Simulation summary

Within DFT (r2SCAN), PtCoZr<sub>2</sub>Si<sub>2</sub> (C2/m, no. 12) is found to have a unit-cell volume of 186.4 Å³ and a number of atoms in the cell of 12.
Mn2CoB2 (P4/mbm) was studied in DFT (r2SCAN), where its unit-cell volume equals 90.80 Å³, its number of atoms in the cell equals 10 and its volume per atom equals 9.080 Å³.
Within hybrid DFT (HSE06), YLaCu (Cmcm) is found to have a unit-cell volume of 343.0 Å³, a number of formula units Z of 4 and a volume per atom of 28.59 Å³.
AsS (Pbcn) was studied in r2SCAN+rVV10, where its unit-cell volume (64 atoms) equals 1428 Å³.
TeSO4 (Ima2) was studied in hybrid DFT (HSE06), where its unit-cell volume equals 371.1 Å³ and its number of formula units Z equals 4.
Mg2Sc2Zn (I4/mmm) was studied in SCAN+rVV10, where its unit-cell volume (Z = 2) equals 211.1 Å³.
C15 Al<sub>2</sub>Sc (Fd-3m, no. 227) was studied in DFT (PBEsol), where its unit-cell volume equals 426.5 Å³ and its number of formula units Z equals 8.
Sc<sub>4</sub>C<sub>2</sub>SbS (P-6m2, no. 187) was studied in DFT (r2SCAN), where its unit-cell volume (8 atoms) equals 133.4 Å³.
Within DFT (r2SCAN), Rb2SiCl6 (Fm-3m) is found to have a unit-cell volume (Z = 4) of 961.3 Å³.
Within r2SCAN0, ZnSe (P4<sub>2</sub>/mnm, no. 136) is found to have a unit-cell volume of 190.7 Å³, a number of atoms in the cell of 8 and a volume per atom of 23.84 Å³.
Sn<sub>5</sub>Ba<sub>6</sub>O<sub>16</sub> (I4/mmm, no. 139) was studied in DFT (r2SCAN), where its unit-cell volume equals 793.8 Å³ and its number of atoms in the cell equals 54.
Within DFT (PBEsol), SnGaIO<sub>6</sub> (P312, no. 149) is found to have a unit-cell volume of 120.6 Å³ and a number of formula units Z of 1.
Within r2SCAN+D3(BJ), InGaO2 (P3m1) is found to have a unit-cell volume of 116.7 Å³ and a number of formula units Z of 2.
Within MACE-MPA-0 (machine-learned potential), RhCo2 (P-3m1) is found to have a unit-cell volume of 37.12 Å³, a number of formula units Z of 1 and a volume per atom of 12.37 Å³.
NaCl-type NaI was studied in DFT (PBEsol), where its unit-cell volume equals 261.2 Å³ and its number of formula units Z equals 4.
Li2PtH4 (I4/mmm) was studied in DFT (PBEsol), where its unit-cell volume (Z = 2) equals 127.5 Å³.